We ran HSE06 on HfTiRh2Bi2 (Pm) and found that its computed minimum vertical gap between the valence and conduction bands is 1.26 eV, its computed band gap including spin-orbit coupling is 1.18 eV and its computed direct band gap with SOC is 1.21 eV.

We ran HSEsol on V5NbC2N4 (Amm2) and found that its near-Fermi-level density of states (DOS, window half-width ≈ 0.4 eV) is 0.233 states/eV per atom.

We ran HSE06 on LaAuGa2 (R-3m) and found that its near-Fermi-level density of states (DOS, window half-width ≈ 0.2 eV) is 0.381 states/eV per atom and its mean Fermi velocity ⟨v_F⟩ is 6.950 10⁵ m/s.

When LuFe2Al10 (Cmcm) is calculated with r2SCAN, the total magnetic moment per atom is 0.00 μB per atom.

When Cd4GeTe5 (R-3m) (lattice parameters set to Cd4SnTe5 values) is calculated with LDA, the near-Fermi-level density of states (DOS, window half-width ≈ 0.2 eV) is 0.346 states/eV per atom.

We ran r²SCAN with spin–orbit coupling on holes in LaMgCuP2 (P3m1) (remark: The undoped crystal's own electrons and holes change the coefficient by 10 μV/K or more up to 10¹⁸ per cm³ at 600 K and up to 10¹⁹ at 900 K, and the second set's often at heavier doping and lower temperature too. Those values hang on the gap, and on giving electrons and holes the same relaxation time. r2SCAN usually makes a gap too narrow. HSE06 gives these bands a gap of 1.03 eV) and found that its (PF/τ)_max (600 K, abs(S) ≥ 100 μV/K) is 25 ×10¹⁰ W/(m K² s).

When the Ca6HfO8 (210) surface (Fm-3m) (terminated by O over 2 Ca (out of Ca2HfO2) and O, from the bulk band edges) is calculated with r2SCAN, the surface ionisation energy is 4.78 eV.

When Ni3RuIr3 (P63/m) is calculated with r2SCAN, the magnetic polarization J is 0.28 T and the spin polarization P at the Fermi energy is -22 %.

We ran r²SCAN+rVV10 with HSE06 band edges on the rubidium iodide (100) (Fm-3m)/barium orthotitanate (10-1) (P21/c) heterojunction and found that its VBO (RbI relative to Ba2TiO4) is 0.233 eV and its CBO (RbI relative to Ba2TiO4) is -0.926 eV.

When a fluorine atom occupying an oxygen lattice site in Li4TaNb3O12 (R3) (Wyckoff 9b, (x, y, z) = (0.01, 0.38, 0.47)) is calculated with r²SCAN with HSE06 band edges (remark: further charges may be stable), the trap level E_t − E_v (+1/0) is 4.27 eV.

We ran r2SCAN on Zr6NiBi2 (P-62m) and found that its Zr-4d N(E_F) per eV per Zr atom is 0.90, its Ni-3d N(E_F) per eV per Ni atom is 0.47, its Bi-6s N(E_F) per eV per Bi atom is 0.006 and its Bi-6p N(E_F) per eV per Bi atom is 0.064.

We ran HISS on TiCoNiAl (P4/nmm) (remark: doubtful: it includes the strain energy of another functional's geometry) and found that its energy relative to the ordered F-43m structure is 442.8 meV per atom.

When hydrogen in an interstitial position in CaZrV2O8 (I-4m2) is calculated with r²SCAN with HSE06 band edges (remark: further charges may be stable), the number of unpaired spins in charge state +1 is 0.00 and the number of unpaired spins in charge state 0 is 1.

We ran r2SCAN on IrZn4C3 (P-1) and found that its crystal density is 7.99 g cm⁻³, its formation energy ΔE_cp relative to the most competing phases is 61 meV per atom, its E_coh per atom is 4.58 eV per atom and its D(E_F) is 0.20 per eV per atom.

When YNiIn2 (Cmcm) is calculated with r2SCAN, the electrical resistivity along the a axis at 300 K is 16 μΩ·cm, the electrical resistivity along the b axis at 300 K is 28 μΩ·cm and the resistivity ρ_c at T = 300 K is 28 μΩ·cm.

We ran r2SCAN on La6TaO12 (R-3) and found that its average volume per atom is 16.1 Å³ per atom.

When VO(OH)2 (C2/c) (T = 300 K) is calculated with r²SCAN+U+rVV10, the lattice thermal conductivity is 19 W/(m·K), the lattice thermal conductivity κ_l in the absence of isotopic disorder is 19 W/(m·K), the lattice thermal conductivity κ_L for 100 nm grains is 12 W/(m·K), the phonon thermal diffusivity D_ph is 7.2 mm²/s, the heat capacity at constant volume (C_v) is 2.64 MJ/(m³ K) and the heat-capacity-weighted anharmonic phonon linewidth as a percentage of frequency is 0.98.

When electrons in Al17O21N3 (P1) is calculated with HSE06 with spin–orbit coupling, the thermoelectric power (TEP) at 300 K with doping of 1e+18 per cubic centimetre is -370 uV/K, the thermoelectric power (TEP) at 300 K with doping of 1e+19 per cubic centimetre is -183 uV/K and the thermoelectric power (TEP) at 300 K with doping of 1e+20 per cubic centimetre is -54 uV/K.

When InTiSe2 (R3m) is calculated with r2SCAN, the volume-specific absorption cross-section σ_abs/V of a small sphere in H₂O (400–700 nm) is 17 μm²/μm³ and the volume-specific absorption cross-section σ_abs/V of a small sphere in H₂O (700–1350 nm) is 7.3 μm²/μm³.

When MnRhF6 (R-3) is calculated with PBEsol (remark: not the ground state), the lowest zone-centre optic mode frequency (negative when imaginary) is 114.0 1/cm.

We ran r2SCAN on the Mn5Fe (001) surface (Cmmm) and found that its surface energy σ is 2.10 J/m^2.

We ran PBEsol on PdCdF6 (R-3) and found that its computed min. direct gap is 1.829 eV.

We ran G0W0@HSE06 on Ag2HgSnTe2Se2 (C2) (start: HSE06) and found that its lowest direct QP gap from one-shot GW starting from HSE06 is 0.57 eV and its smallest vertical gap relative to the band gap E_g, both from HSE06-based G₀W₀ is 0.00 eV.

When Zr2Se (P63/mmc) is calculated with GFN1-xTB (tight binding) (remark: doubtful: it relaxed to a cell whose proportions differ from the given one's by over 8%), the lowest zone-centre optic mode frequency (negative when imaginary) is 37.15 1/cm.

Measurements on unstrained Ga2O3 (β, C2/m) find a smallest direct gap of 4.9 eV (ARPES). We ran HSEsol on monoclinic Ga2O3 (under biaxial strain of -1.5% in the (001) plane) and found that its computed min. direct gap is 4.224 eV.

When P63/mmc NbSe2(0001) on Pmn21 Cu2CdSiS4(110) is calculated with r²SCAN+rVV10 with HSE06 band edges (remark: this method failed a lab check: a barrier's change between two metals on one substrate), the Φ_Bn is 1.68 eV and the Φ_Bp is 0.673 eV.

We ran HSE06 on Hf3SnO8 (P-1) and found that its computed E_g is 5.54 eV.

When Fe7Pt (Im-3m) is calculated with r2SCAN, the mean atoms-in-molecules (AIM) basin volume for Fe is 11.5 Å³ and the mean atoms-in-molecules (AIM) basin volume for Pt is 18.6 Å³.

We ran r2SCAN on Hf2Ni2Ga (Cmmm) and found that its hafnium electric field gradient (V_zz) is -7.77 ×10²¹ V/m², its η of the EFG at Hf is 0.33, its modulus of the hafnium nuclear quadrupole coupling e²Qq/h is 633 MHz, its highest-frequency Hf NQR line is 134 MHz, its nickel electric field gradient (V_zz) is 7.08 ×10²¹ V/m² and its η of the EFG at Ni is 0.10.

We ran r²SCAN+rVV10 on zinc tungstate (010) (P2/c) on top of silica(001) (I-42d) and found that its d_min (film–substrate) is 1.72 Å and its interface dipole is -3.08 eV.

When the (11-24) surface of ScBC (P63/mmc) is calculated with r2SCAN, the work function Φ is 3.15 eV.

We ran r²SCAN+rVV10 on K2ScNpS4 (P2/m) and found that its scandium electric field gradient (V_zz) is 0.94 ×10²¹ V/m², its η of the EFG at Sc is 0.36, its modulus of the scandium nuclear quadrupole coupling e²Qq/h is 5.02 MHz and its highest-frequency Sc NQR line is 1.06 MHz.